First-principles data

ZnCd2MgS4 (space group Pmm2); PET-MAD-S 1.6+D3(BJ) (machine-learned potential); unit-cell volume 182.1 Å³; number of atoms in the cell 8; volume per atom 22.76 Å³
B2NAs (space group Amm2); GFN1-xTB (tight binding) (remark: doubtful: it relaxed to a cell whose proportions differ from the given one's by over 8%); unit-cell volume (8 atoms) 93.12 Å³